First-principles data

Within GGA-PBE, Zr2Ti4NbN7 (space group R-3m) ((0001)-plane biaxial strain: +1%) is found to have a (0001) out-of-plane strain of -0.808 %.
B19 AuCd (space group Pmma) was studied in AM05, where its DOS within ~0.4 eV of EF equals 0.252 states/eV per atom.
In experiments on ZnS (sphalerite, F-43m) at ambient pressure, the bulk modulus is 75.2 GPa (isotropic polycrystal average). sphalerite (zinc(II) sulfide) (P = 10 GPa) was studied in GGA-PBEsol, where its bulk modulus B equals 121 GPa.
Within GGA-PBEsol, a (0001) slab of hexagonal close-packed ruthenium metal (4.3 Å thick film) is found to have a surface energy per unit area of 2.94 J m⁻².